With DFT-r2SCAN, we obtain for Hf2VAl3 (P63/mmc) a magnetic moment of 2.05 μB/formula unit. With DFT-PBE, we obtain for V$_3$RhB$_4$ (Pmmm, No. 47) a magnetic moment of 0.00 μB/formula unit. With DFT-r2SCAN, we obtain for Ti5MoMn4 (P4/mmm) a magnetic moment of 0.00 μB/formula unit. Calculations on Ni$_2$MoS$_5$ (P3m1, No. 156) with r2SCAN+rVV10 (remark: the magnetic order is undecided) yield a magnetic moment of 0.30 μB/formula unit. Calculations on Li$_2$O (P6$_3$mc, No. 186) with DFT-r2SCAN yield a magnetic moment of 0.00 μB/formula unit. Calculations on Ca5Pd3Sb2 (R-3m) with r2SCAN+rVV10 yield a magnetic moment of 0.00 μB/formula unit. Calculations on Hg27SeS26 (F-43m) with HSEsol yield a magnetic moment of 0.00 μB/formula unit. With DFT-r2SCAN, we obtain for AgFeRh$_4$Ga$_2$ (P4/mmm, No. 123) a magnetic moment of 4.87 μB/formula unit.